{"compound": "Cu3Au-type InZr3", "method": "DFT-r2SCAN", "root-mean-square Fermi velocity [10⁵ m/s]": 4.28}
{"compound": "LuSc3Sn3", "space_group": "R3c, #161", "method": "DFT-r2SCAN", "root-mean-square Fermi velocity [10⁵ m/s]": 1.85}
{"compound": "BePd2Si", "space_group": "Fm-3m, #225", "method": "DFT-r2SCAN", "root-mean-square Fermi velocity [10⁵ m/s]": 9.95}
{"compound": "Ta3Co2Ru4B6", "space_group": "P1", "method": "DFT-r2SCAN", "root-mean-square Fermi velocity [10⁵ m/s]": 1.29}
{"compound": "FeIr3", "space_group": "Pm-3m, #221", "method": "DFT-r2SCAN", "root-mean-square Fermi velocity [10⁵ m/s]": 3.72}
{"compound": "Ti5Ru6Sb3", "space_group": "R3m", "method": "DFT-r2SCAN", "root-mean-square Fermi velocity [10⁵ m/s]": 2.01}
{"compound": "TiRh", "space_group": "Cmcm", "method": "DFT-r2SCAN", "root-mean-square Fermi velocity [10⁵ m/s]": 2.62}
{"compound": "L12 FePt3", "space_group": "Pm-3m", "method": "DFT-r2SCAN", "root-mean-square Fermi velocity [10⁵ m/s]": 3.70}
{"compound": "CoSiTa", "space_group": "Pnma, #62", "method": "DFT-r2SCAN", "root-mean-square Fermi velocity [10⁵ m/s]": 2.23}
{"compound": "P3Ru", "space_group": "Pnma, #62", "method": "DFT-r2SCAN", "root-mean-square Fermi velocity [10⁵ m/s]": 2.43}
{"compound": "InMn2Pd4Sn", "space_group": "R-3m, #166", "method": "DFT-r2SCAN", "root-mean-square Fermi velocity [10⁵ m/s]": 8.18, "excess of the majority spin's squared plasma frequency over the minority's [eV²]": 13.3}
{"compound": "B2C3Sc8", "space_group": "R-3m, #166", "method": "DFT-r2SCAN", "root-mean-square Fermi velocity [10⁵ m/s]": 2.73, "ratio of the middle to the lowest plasma frequency": 6.3}
{"compound": "Al8TaW2", "space_group": "C2/m, #12", "method": "DFT-r2SCAN", "root-mean-square Fermi velocity [10⁵ m/s]": 2.28}
{"compound": "Bi2CsRh2", "space_group": "I4/mmm, #139", "method": "DFT-r2SCAN", "root-mean-square Fermi velocity [10⁵ m/s]": 5.69, "ratio of the middle to the lowest plasma frequency": 1.8}
{"compound": "Nb2Al", "space_group": "I4/mmm", "method": "DFT-r2SCAN", "root-mean-square Fermi velocity [10⁵ m/s]": 4.24, "ratio of the highest to the lowest plasma frequency": 1.23}
{"compound": "Mo5Ge3", "space_group": "I4/mcm", "method": "DFT-r2SCAN", "root-mean-square Fermi velocity [10⁵ m/s]": 3.27}
{"compound": "CFe2Ge2Sc2", "space_group": "C2/m, #12", "method": "DFT-r2SCAN", "root-mean-square Fermi velocity [10⁵ m/s]": 3.20}
{"compound": "TiNiSi-type AlPdY", "method": "DFT-r2SCAN", "root-mean-square Fermi velocity [10⁵ m/s]": 4.52}
{"compound": "Fe3Ti", "space_group": "Pm-3m, #221", "method": "DFT-r2SCAN", "root-mean-square Fermi velocity [10⁵ m/s]": 2.57, "excess of the majority spin's squared plasma frequency over the minority's [eV²]": -3.3}
{"compound": "C2Ge5Y8", "space_group": "I-4, #82", "method": "DFT-r2SCAN", "root-mean-square Fermi velocity [10⁵ m/s]": 2.23}
{"compound": "BiO3W", "space_group": "Pm-3m, #221", "method": "DFT-r2SCAN", "root-mean-square Fermi velocity [10⁵ m/s]": 4.26}
{"compound": "InTh3", "space_group": "Pm-3m, #221", "method": "DFT-r2SCAN", "root-mean-square Fermi velocity [10⁵ m/s]": 4.70}
{"compound": "GeMnV", "space_group": "Pnma, #62", "method": "DFT-r2SCAN", "root-mean-square Fermi velocity [10⁵ m/s]": 2.14, "excess of the majority spin's squared plasma frequency over the minority's [eV²]": -1.7}
{"compound": "Ir4Mn2P", "space_group": "I4/mmm, #139", "method": "DFT-r2SCAN", "root-mean-square Fermi velocity [10⁵ m/s]": 3.79}
{"compound": "AsMn2Pd4", "space_group": "I4/mmm, #139", "method": "DFT-r2SCAN", "root-mean-square Fermi velocity [10⁵ m/s]": 5.37}
{"compound": "CaCu5-type Fe5Y", "method": "DFT-r2SCAN", "root-mean-square Fermi velocity [10⁵ m/s]": 3.51, "excess of the majority spin's squared plasma frequency over the minority's [eV²]": 10.0}
{"compound": "Ge2RhY", "space_group": "Immm, #71", "method": "DFT-r2SCAN", "root-mean-square Fermi velocity [10⁵ m/s]": 5.49}
{"compound": "B2IrLuNi", "space_group": "I-4m2, #119", "method": "DFT-r2SCAN", "root-mean-square Fermi velocity [10⁵ m/s]": 6.54}
{"compound": "Fe2GePd", "space_group": "P4/mmm, #123", "method": "DFT-r2SCAN", "root-mean-square Fermi velocity [10⁵ m/s]": 5.54, "excess of the majority spin's squared plasma frequency over the minority's [eV²]": 18.4}
{"compound": "KTe2Y3Zn4", "space_group": "R-3m, #166", "method": "DFT-r2SCAN", "root-mean-square Fermi velocity [10⁵ m/s]": 3.69, "ratio of the middle to the lowest plasma frequency": 6.0}
{"compound": "shandite-type Pb2Pd3Se2", "method": "DFT-r2SCAN", "root-mean-square Fermi velocity [10⁵ m/s]": 2.92, "ratio of the middle to the lowest plasma frequency": 1.0}
{"compound": "CoPTh", "space_group": "Pnma, #62", "method": "DFT-r2SCAN", "root-mean-square Fermi velocity [10⁵ m/s]": 2.96}